{"compound": "La3SbI3", "space_group": "I4132", "method": "r2SCAN+rVV10", "hull distance [meV atom⁻¹]": 2, "cohesion energy [eV per atom]": 4.38, "density of states at the Fermi level [per eV per atom]": 0.58, "Sommerfeld parameter γ from the bare DOS at E_F [mJ/(mol K²)]": 9.59, "calculated density [g/cm3]": 5.76, "formation energy with SOC [eV per atom]": -1.534}
{"compound": "ZrSiAs2", "space_group": "Pm", "method": "r²SCAN", "hull distance [meV atom⁻¹]": 14, "cohesion energy [eV per atom]": 4.74, "density of states at the Fermi level [per eV per atom]": 0.014, "Sommerfeld parameter γ from the bare DOS at E_F [mJ/(mol K²)]": 0.12, "calculated density [g/cm3]": 5.98}
{"compound": "ScCo2In", "space_group": "Pmma, no. 51", "method": "r²SCAN", "hull distance [meV atom⁻¹]": 4, "cohesion energy [eV per atom]": 4.25, "density of states at the Fermi level [per eV per atom]": 0.54, "Sommerfeld parameter γ from the bare DOS at E_F [mJ/(mol K²)]": 5.12, "calculated density [g/cm3]": 6.96}
{"compound": "Y5CSe4", "space_group": "I4/m, no. 87", "method": "r²SCAN", "hull distance [meV atom⁻¹]": 29, "cohesion energy [eV per atom]": 5.61, "density of states at the Fermi level [per eV per atom]": 0.43, "Sommerfeld parameter γ from the bare DOS at E_F [mJ/(mol K²)]": 10.2, "calculated density [g/cm3]": 5.67}